Task: estimate the DFT (PBE) result for AlOF (space group Pmmn).
Answer: cell volume 69.84 Å³ and number of atoms in the cell 6

Task: estimate the HSE06 hybrid DFT result for KBaB5O9 (space group No. 14).
Answer: cell volume 810.2 Å³ and number of formula units Z 4